First-principles data

Within G0W0 from r²SCAN, alpha-SrAl2O4 is found to have a computed difference between the direct and fundamental G0W0 band gaps without excitonic effects of 0.09 eV. Within r²SCAN, Ba2Ni2Zn (Immm) is found to have a spectral width of the hyperbolic regime of 0.00 eV and a mean imaginary dielectric constant ε₂ due to interband transitions at wavelengths of 800 to 2500 nm of 24. KMnCrCl5 (C2/c, #15) was studied in r²SCAN+U+rVV10, where its magnetization M equals 0.12 μ_B/atom. Ta2MoCo9 (P4/mmm) was studied in r²SCAN, where its site-projected magnetic moment of Ta equals -0.25 Bohr magnetons and its site-projected magnetic moment of Mo equals -0.35 Bohr magnetons.